Calculated properties

compound & symmetry & method & remark & result \\
\hline
SSeSn$_{3}$Te$_{3}$Zn$_{2}$ & Cm & r²SCAN+rVV10 & - & unit cell volume (20 atoms) 595.8 Å³ \\
Ba3BeTe2S3 & P63/mcm & r²SCAN+rVV10 & - & volume of the conventional unit cell (18 atoms) 538.2 Å³ \\
Ti2CN & P3m1 & r2SCAN meta-GGA & - & volume of the conventional unit cell 118.9 Å³; number of atoms in the cell 12 \\
Mg2Zn3Te5 & Imm2 & r2SCAN meta-GGA & - & unit cell volume 611.7 Å³; number of atoms in the cell 20 \\
K$_2$Si$_2$O$_5$ & Fdd2 & r²SCAN+rVV10 & - & unit cell volume 2269 Å³; number of atoms in the cell 144; volume per atom 15.76 Å³ \\
gamma-TiCu & - & DFT (PBE) & - & unit cell volume (4 atoms) 57.77 Å³; volume per atom 14.44 Å³ \\
RbCuBrCl$_2$ & I4/mcm & r²SCAN+rVV10 & - & unit cell volume 504.8 Å³; number of formula units Z 4 \\
YZn$_3$Al$_2$ & P6/mmm & DFT (PBEsol) & - & unit-cell volume (6 atoms) 102.3 Å³ \\
Co$_2$GaAs & P-6m2 & r2SCAN meta-GGA & - & unit cell volume 53.76 Å³; number of atoms in the cell 4 \\
Rb$_3$BiSe$_3$ & P2$_1$3 & r²SCAN+rVV10 & - & conventional cell volume 1024 Å³; number of formula units Z 4 \\
K4Ti3O6F4 & Fmm2 & r²SCAN+rVV10 & - & cell volume (68 atoms) 903.7 Å³ \\
Cr3Si-type V$_3$Ge & - & DFT (PBEsol) & - & volume of the conventional unit cell (8 atoms) 104.2 Å³ \\
Y2Zr2Se3S3 & Pm & HSE06 hybrid DFT & - & cell volume 255.8 Å³; number of atoms in the cell 10 \\
Mg$_2$SiO$_4$ & P-3m1 & DFT-LDA & - & unit cell volume (Z = 2) 142.1 Å³ \\
SrSnO$_2$ & R3m & PET-MAD-S 1.6 (machine-learned potential) & - & unit-cell volume (hexagonal axes) 222.8 Å³; number of formula units Z 3 \\
Y$_2$Ag & P-62m & PET-OMat-S (machine-learned potential) & - & cell volume V (9 atoms) 248.7 Å³ \\
CdHgSTe & Cm & BEEF-vdW & - & unit cell volume 515.5 Å³; number of formula units Z 4 \\
PbHgS2 & R3m & DFT (PBEsol) & - & cell volume (hexagonal axes) 317.6 Å³; number of atoms in the cell 12; volume per atom 26.47 Å³ \\
rocksalt ZrC & Fm-3m & PET-MAD (a learned potential that was trained on r²SCAN), at its own relaxed structure and not DFT's & - & volume of the unit cell (8 atoms) 105.4 Å³; volume per atom 13.18 Å³ \\
YTe3Se & P4/nmm & vdW-DF3-opt2 & - & cell volume (10 atoms) 290.3 Å³ \\
CsCu$_2$F$_3$ & Immm & HSE06 hybrid DFT & - & conventional cell volume 214.2 Å³; number of formula units Z 2 \\
CuBiNF & P3m1 & MS2 & - & unit cell volume (Z = 1) 66.08 Å³ \\
Zr$_2$Re & I4/mmm & r2SCAN meta-GGA & - & conventional cell volume 120.0 Å³; number of formula units Z 2 \\
Y$_5$Al$_3$ & P6$_3$/mcm & r2SCAN meta-GGA & - & cell volume V (Z = 2) 441.3 Å³ \\
LiICl$_2$ & P6$_3$/mmc & r2SCAN meta-GGA & - & unit cell volume (Z = 2) 219.0 Å³; volume per atom 27.38 Å³ \\
IrBiS & P2$_1$3 & DFT (PBEsol) & - & unit cell volume (12 atoms) 230.7 Å³; volume per atom 19.23 Å³ \\
RbGeH$_3$ & R3m & r²SCAN+rVV10 & - & cell volume (hexagonal axes) 261.0 Å³; number of atoms in the cell 15 \\
ZnTe & P-3m1 & DFT-LDA & - & volume of the conventional unit cell 105.0 Å³; number of atoms in the cell 4; volume per atom 26.26 Å³ \\
Sn$_4$GeSi$_7$ & P3m1 & GFN1-xTB (tight binding) & - & unit-cell volume 302.1 Å³; number of formula units Z 1; volume per atom 25.17 Å³ \\
Li$_6$Ca$_5$In$_4$Br$_{20}$ & P-3 & r²SCAN+rVV10 & - & unit cell volume 1069 Å³; number of formula units Z 1 \\
alpha-Fe2O3 & R-3c & DFT (PBE) & doubtful: the run may have ended in a false, metastable or unconverged electronic or spin state & cell volume (hexagonal axes, Z = 6) 306.9 Å³; volume per atom 10.23 Å³ \\
AlZrTaC$_3$ & C2/c & SevenNet-0 (machine-learned potential) & - & volume of the conventional unit cell (24 atoms) 276.3 Å³ \\